compound, symmetry, system, method, remark, result, expt.
EuAg4In8, No. 139, -, r2SCAN, -, convex hull distance ΔE_hull 27 meV per atom; energy of cohesion 2.71 eV atom⁻¹; DOS at EF 0.35 per eV per atom; unrenormalized Sommerfeld coefficient γ0 10.8 mJ/(mol K²); density ρ 8.44 g/cm³, -
Bi2Sb2S3, No. 166, -, r²SCAN+rVV10, -, constant-volume heat capacity at 50 K 74.9 J/(mol K); constant-volume heat capacity at 100 K 127.4 J/(mol K); constant-volume heat capacity at 200 K 159.6 J/(mol K); constant-volume heat capacity at 298 K 167.3 J/(mol K); constant-volume heat capacity at 600 K 172.9 J/(mol K); constant-volume heat capacity at 1000 K 173.6 J/(mol K), -
Y5MgRh4, No. 123, -, r2SCAN, -, convex hull distance ΔE_hull 36 meV per atom; energy of cohesion 5.13 eV atom⁻¹; DOS at EF 0.55 per eV per atom; unrenormalized Sommerfeld coefficient γ0 12.9 mJ/(mol K²); density ρ 6.80 g/cm³, -
triclinic copper tungstate (CuWO4), -, -, r2SCAN, -, vibrational entropy S_vib at T = 50 K 8.4 J/(mol K); vibrational entropy S_vib at T = 100 K 29.4 J/(mol K); vibrational entropy S_vib at T = 200 K 75.6 J/(mol K); vibrational entropy S_vib at T = 298 K 115.2 J/(mol K); vibrational entropy S_vib at T = 600 K 202.8 J/(mol K); vibrational entropy S_vib at T = 1000 K 274.8 J/(mol K), standard entropy = 129 J/(mol K) (298 K)
Cu3PO4 (copper(I) phosphate), No. 121, -, r2SCAN, -, convex hull distance ΔE_hull 169 meV per atom; energy of cohesion 4.49 eV atom⁻¹; DOS at EF 0.10 per eV per atom; unrenormalized Sommerfeld coefficient γ0 1.84 mJ/(mol K²); density ρ 5.32 g/cm³, -
MgAlF6, No. 225, -, r2SCAN, -, constant-volume heat capacity at 50 K 30.4 J/(mol K); constant-volume heat capacity at 100 K 78.4 J/(mol K); constant-volume heat capacity at 200 K 136.8 J/(mol K); constant-volume heat capacity at 298 K 164.0 J/(mol K); constant-volume heat capacity at 600 K 188.8 J/(mol K); constant-volume heat capacity at 1000 K 195.2 J/(mol K), -
Fe3Rh, No. 225, -, r2SCAN, -, convex hull distance ΔE_hull 23 meV per atom; energy of cohesion 5.00 eV atom⁻¹; DOS at EF 0.28 per eV per atom; unrenormalized Sommerfeld coefficient γ0 2.68 mJ/(mol K²); density ρ 8.92 g/cm³, -
La2CoSi2, No. 12, -, r2SCAN, -, convex hull distance ΔE_hull 86 meV per atom; energy of cohesion 5.01 eV atom⁻¹; DOS at EF 0.35 per eV per atom; unrenormalized Sommerfeld coefficient γ0 4.15 mJ/(mol K²); density ρ 5.74 g/cm³, -
Ni4Ga3Ge, P4/mmm, -, PBEsol+DMFT, -, Sommerfeld coefficient γ 8.752 mJ/(mol K²), -
Gd3Ga5O12 garnet, -, -, r2SCAN, -, constant-volume heat capacity at 50 K 54 J/(mol K); constant-volume heat capacity at 100 K 154 J/(mol K); constant-volume heat capacity at 200 K 304 J/(mol K); constant-volume heat capacity at 298 K 384 J/(mol K); constant-volume heat capacity at 600 K 464 J/(mol K); constant-volume heat capacity at 1000 K 486 J/(mol K), "heat capacity = 374 J/(mol K) (garnet, undoped, approximate)"
LaCo2SiN, No. 63, -, PBEsol+DMFT, -, Sommerfeld coefficient γ 19.185 mJ/(mol K²), -
V2SnPt2S10, Cm, -, PBEsol+DMFT, -, Sommerfeld coefficient γ 55.72 mJ/(mol K²), -
"Ge–Te–Se glass (50 at.% Ge, 12 at.% Te and 38 at.% Se)", -, -, r²SCAN+rVV10, a learned potential made the glass, vibrational entropy (300 K) 4.96 k_B per atom; ZPE 25.2 meV per atom, -
SiKBLiOx glass (Si:K:B:Li = 51:28:16:5), -, -, r²SCAN+rVV10, a learned potential made the glass; the cells have voids, vibrational entropy (300 K) 2.16 k_B per atom; ZPE 95.1 meV per atom, -
Sr2MgAg2, No. 127, -, r2SCAN, -, convex hull distance ΔE_hull 30 meV per atom; energy of cohesion 2.43 eV atom⁻¹; DOS at EF 0.63 per eV per atom; unrenormalized Sommerfeld coefficient γ0 7.40 mJ/(mol K²); density ρ 4.63 g/cm³, -
Na3AuGe4, No. 59, -, r2SCAN, -, convex hull distance ΔE_hull 19 meV per atom; energy of cohesion 2.98 eV atom⁻¹; DOS at EF 0.06 per eV per atom; unrenormalized Sommerfeld coefficient γ0 1.04 mJ/(mol K²); density ρ 4.89 g/cm³; formation energy with SOC -0.215 eV atom⁻¹, -
Hf4CN3, Pmmm, -, PET-OMAD-S (machine-learned potential), -, softest optical mode frequency at q = 0 (negative if unstable) 114.7 cm⁻¹; αV/3 (300 K) 6.170 ×10⁻⁶ K⁻¹; mean Gruneisen parameter ⟨γ⟩ (300 K) 1.721; Cp(300 K) 156.16 J/(mol K); entropy at 298.15 K 171.20 J/(mol K), -
CaPd3S4, No. 223, -, r2SCAN, -, convex hull distance ΔE_hull 31 meV per atom; energy of cohesion 4.21 eV atom⁻¹; DOS at EF 0.04 per eV per atom; unrenormalized Sommerfeld coefficient γ0 0.72 mJ/(mol K²); density ρ 5.48 g/cm³, -
NiMoF6, R-3, -, r²SCAN+U, -, constant-volume heat capacity at 50 K 29.6 J/(mol K); constant-volume heat capacity at 100 K 80.8 J/(mol K); constant-volume heat capacity at 200 K 140.0 J/(mol K); constant-volume heat capacity at 298 K 166.4 J/(mol K); constant-volume heat capacity at 600 K 189.6 J/(mol K); constant-volume heat capacity at 1000 K 196.0 J/(mol K), -
NiIrTeO6, No. 163, -, r²SCAN+U, -, constant-volume heat capacity at 50 K 21.6 J/(mol K); constant-volume heat capacity at 100 K 62.1 J/(mol K); constant-volume heat capacity at 200 K 128.7 J/(mol K); constant-volume heat capacity at 298 K 167.4 J/(mol K); constant-volume heat capacity at 600 K 207.0 J/(mol K); constant-volume heat capacity at 1000 K 217.8 J/(mol K), -
Y5BiTe4, No. 71, -, "r²SCAN+rVV10, harmonic, at constant volume", -, "constant-volume heat capacity at 298 K (r2SCAN, harmonic approximation) 243 J/(mol K)", -
Al4W2Mo3, P-3m1, -, PBEsol+DMFT, -, Sommerfeld coefficient γ 23.859 mJ/(mol K²), -
Fe6Ga2B, No. 189, -, r2SCAN, -, convex hull distance ΔE_hull 21 meV per atom; energy of cohesion 4.57 eV atom⁻¹; DOS at EF 0.64 per eV per atom; unrenormalized Sommerfeld coefficient γ0 13.50 mJ/(mol K²); density ρ 7.73 g/cm³, -
Ag3NiAl4, P4/mmm, -, PBEsol+DMFT, -, Sommerfeld coefficient γ 6.256 mJ/(mol K²), -
"Fe–W–B glass (74 at.% Fe, 11 at.% W and 15 at.% B)", -, -, r2SCAN, a learned potential made the glass, vibrational entropy (300 K) 3.27 k_B per atom; ZPE 44.0 meV per atom, -
BaCuScS3, Cmcm, element: Ba, "r²SCAN, harmonic", -, "first phonon band gap edge ratio from r2SCAN (upper/lower, 1 when there is no gap) 1; phonon zero-point energy computed with the r2SCAN functional 34.6 meV per atom; DFT (r2SCAN) vibrational entropy at T = 298 K 190.8 J/(mol K); average vibrational frequency of Ba (r2SCAN) 86 cm⁻¹; barium mean force constant ⟨F⟩ calculated with r2SCAN 70 N/m; 1D u_rms(Ba) at 0 K (r2SCAN) 0.0402 angstrom", -
monoclinic bismuth scandate (BiScO3), -, -, "r²SCAN, harmonic, at constant volume", -, "constant-volume heat capacity at 298 K (r2SCAN, harmonic approximation) 101.0 J/(mol K)", -
Ti6Ir5Ge, C2/m, -, r2SCAN, -, convex hull distance ΔE_hull 50 meV per atom; energy of cohesion 6.50 eV atom⁻¹; DOS at EF 0.45 per eV per atom; unrenormalized Sommerfeld coefficient γ0 12.7 mJ/(mol K²); density ρ 12.23 g/cm³; formation energy with SOC -0.859 eV atom⁻¹, -
tetragonal zirconium trialuminide, -, -, r²SCAN with the coupling to phonons, -, Sommerfeld constant from r2SCAN with any spin-orbit coupling correction included 2.65 mJ/(mol K²), Sommerfeld coefficient = 2.7 mJ/(mol K²) (tetragonal)
Ta2Cr4Si5, No. 72, -, r2SCAN, -, convex hull distance ΔE_hull 0.0 meV per atom; energy of cohesion 5.22 eV atom⁻¹; DOS at EF 0.52 per eV per atom; unrenormalized Sommerfeld coefficient γ0 13.4 mJ/(mol K²); density ρ 8.27 g/cm³; formation energy with SOC -0.379 eV atom⁻¹, -
CaRuC, P4/nmm, at 3 GPa, PBEsol+DMFT, -, Sommerfeld coefficient γ 3.987 mJ/(mol K²), -
LaPt2Ga2, No. 129, -, r2SCAN, -, convex hull distance ΔE_hull 0.0 meV per atom; energy of cohesion 5.27 eV atom⁻¹; DOS at EF 0.67 per eV per atom; unrenormalized Sommerfeld coefficient γ0 7.90 mJ/(mol K²); density ρ 11.36 g/cm³; formation energy with SOC -1.057 eV atom⁻¹, -